Calculated properties

When monoclinic Ca$_{3}$UNp$_{2}$N$_{6}$ [C2/m] is calculated with r2SCAN meta-GGA, the calculated whole band gap of the insulating spin is 2.11 eV.
When orthorhombic Na$_{2}$CdAcF$_{8}$ [Pmmm] is calculated with r2SCAN meta-GGA, the calculated whole band gap of the insulating spin is 6.07 eV.
When monoclinic K$_{3}$ZnF$_{6}$ [P2$_{1}$/c] is calculated with r2SCAN meta-GGA, the calculated whole band gap of the insulating spin is 6.96 eV.
We ran r²SCAN+U+rVV10 on Tl3Fe2Cl8 [P-1] and found that its calculated whole band gap of the insulating spin is 4.56 eV.